First-principles data

Calculations on NbO6Sr2Ti (space group No. 123) with DFT (PBE) yield a volume of the conventional unit cell (Z = 1) of 128.6 Å³.